| Crystal | Space group | Case | Functional | Remark | Result |
|---|---|---|---|---|---|
| RbAgZnSe2 | Cmme | - | DFT-PBEsol | - | volume 26.9 Å³ per atom |
| TlAcCl | R-3m | - | hybrid DFT (HSE06) | - | theoretical band gap 1.03 eV |
| SrAu2ZnSn(001) surface | I-4m2 | terminated by ZnSn over Au and, on the other side, terminated by Au over Sr | DFT (r2SCAN) | - | mean surface energy 0.95 J/m²; mean tensile surface stress averaged over directions 1.2 N/m |
| VSe2 | R-3m | - | r2SCAN+rVV10 | - | reflectance (450 nm) 30 %; reflectance (550 nm) 41 %; reflectance (633 nm) 49 %; reflectance (650 nm) 50 % |
| Zr3TiO8 | Ia-3 | - | hybrid DFT (HSE06) | - | theoretical least direct gap 4.53 eV; theoretical band gap with spin-orbit coupling 4.46 eV; density 5.74 g/cm³; energy above competing phases 112 meV/atom |
| Li2ZnSiO4 | Pmn21 | - | DFT (r2SCAN) | - | powder d 0.32 pm/V; largest d with pump and harmonic polarised alike 0.72 pm/V; Miller ratio 0.049 pm/V |
| Al3GaO4 | P1 | uniaxial strain ∥ [001]: +2.4%, transverse dimensions constant | GW (G₀W₀@HSE06) | - | theoretical band gap 4.45 eV |
| cubic LuN(100)/cubic SrTiO3(100) junction | - | - | r2SCAN+rVV10 with HSE06 band edges | - | valence offset (film less substrate) 1.34 eV; conduction offset (film less substrate) -0.931 eV |
| GaAl3P4 | P3m1 | - | evGW0 | - | theoretical band gap 2.78 eV |
| Zn3CdSSe2Te | Pm | - | DFT-PBEsol | - | electron effective mass 0.08 electron masses |
| SrMg2Ga2N4 | Cm | (010) surface, ending in SrMg2Ga2N4 over SrMg2Ga2N4 | DFT (r2SCAN) | - | surface energy 1.67 J/m² |
| hexagonal Ti2AlC(0001) on top of tetragonal ZnP2(001) | - | - | r2SCAN+rVV10 with HSE06 band edges | this method failed a lab check: a barrier's change between two metals on one substrate | electron barrier 0.891 eV; hole barrier 1.23 eV |
| GaTaOBr4 | C2 | - | r2SCAN+rVV10 | - | mean Bader basin volume (Ga) 22.6 Å³; mean Bader basin volume (Ta) 11.1 Å³; mean Bader basin volume (O) 14.3 Å³; mean Bader basin volume (Br) 33.2 Å³ |
| RuAsTe | P2_1 | - | r2SCAN shifted to the HSE06 gap | - | theoretical onset above band gap 0.22 eV; onset of direct absorption at 10 per μm 1.79 eV; direct absorption at 589 nm 21 per μm; efficiency of an ideal solar cell 0.5 μm thick by direct absorption 24.6 % |
| TiVMn2 | P4/mmm | - | DFT (r2SCAN) | - | reflectance (450 nm) 47 %; reflectance (550 nm) 46 %; reflectance (633 nm) 48 %; reflectance (650 nm) 49 % |
| La2NiPtSn | Pm | - | DFT-PBEsol | - | density of states within about 0.4 eV of the Fermi level 0.687 states/eV per atom; energy of mixing from La2Ni2Sn and La2Pt2Sn in the Cmmm structure -17.19 meV/atom |
| Ti9C4O2 | P-3c1 | - | DFT (r2SCAN) | - | electrons per atom (filled shells, Ti 3d) 2.8; band centre from the Fermi level (filled shells, Ti 3d) -2.19 eV; electrons per atom (filled shells, C 2p) 3.4; band centre from the Fermi level (filled shells, C 2p) -3.51 eV; electrons per atom (filled shells, O 2p) 4.9; band centre from the Fermi level (filled shells, O 2p) -7.08 eV |
| Cd2TeSe | P-4m2 | Te interstitial (Te_i) | hybrid DFT (HSE06) | - | transition level above valence band (+2/+1) 0.12 eV; transition level below conduction band (+2/+1) 1.23 eV; transition level above valence band (+1/0) 0.31 eV; transition level below conduction band (+1/0) 1.05 eV |
| NaClF | I4/mmm | - | DFT (LDA) | - | formation energy -1.97 eV per atom |
| Rb3Y3NpTe8 | R-3m | - | r2SCAN+rVV10 | - | magnetic moment 0.20 μB per atom |
| NaEuGdH6 | P3 | - | DFT (r2SCAN) | - | nearest neighbours (Gd–H) 2.25 Å; nearest neighbours (Na–H) 2.31 Å; nearest neighbours (Eu–H) 2.39 Å |
| La5Ni4 | C2/m | - | DFT (r2SCAN) | - | mean Bader charge (La) 0.98 e; mean Bader charge (Ni) -1.22 e |
| CsAuTe | Pmma | electrons | HSE06+SOC | - | Seebeck coefficient at 600 K (doping 1e+18 per cm³) -467 μV/K; Seebeck coefficient at 600 K (doping 1e+19 per cm³) -272 μV/K; Seebeck coefficient at 600 K (doping 1e+20 per cm³) -104 μV/K |
| Al0.883Ga0.117N | P6_3mc | disordered solid solution | DFT (r2SCAN) | - | volume 10.5 Å³ per atom |